Q: What does hybrid DFT (HSE06) give for ordered CuIn0.5Ga0.5S2 in I-4 (+1.5% uniaxial strain along [110])?
A: The lattice parameter c is 10.77 angstrom, the ρ is 4.487 g/cm3, the mean distance to the closest neighbouring atom is 2.332 angstrom, the minimum distance from In to its nearest neighbors is 2.472 angstrom, the maximum first-shell bond length around indium is 2.476 angstrom and the mean lateral strain ε_lat is -0.442 %.

Task: estimate the DFT (r2SCAN) result for AlCaPdSi2 in I-4m2 (+3.6% biaxial strain in the (100) plane).
Answer: lattice parameter c 10.91 angstrom, ρ 4.149 g/cm3, mean distance to the closest neighbouring atom 2.602 angstrom, minimum distance from Ca to its nearest neighbors 3.137 angstrom, maximum first-shell bond length around calcium 3.475 angstrom and ε_⊥ (normal to the (100) plane) -2.379 %